r²SCAN predicts that tetragonal Ag4MgNi4 (I4/mmm) has a cell volume (Z = 2) of 255.6 Å³.